DFT results

With r2SCAN meta-GGA, we obtain for Ni2Pd3 (P-1, triclinic) a volume of the conventional unit cell of 134.7 Å³ and a number of formula units Z of 2.
With GGA-PBE, we obtain for chalcopyrite MgSiP2 a unit cell volume of 339.0 Å³, a number of atoms in the cell of 16 and a volume per atom of 21.19 Å³.